Calculated properties

Formula & Space group & Method & Unit cell volume (32 atoms) [Å³] & Volume per atom [Å³] \\
\hline
potassium copper tantalum sulfide KCu$_2$TaS$_4$ & Ama2, orthorhombic & r2SCAN & 757.8 & 23.68 \\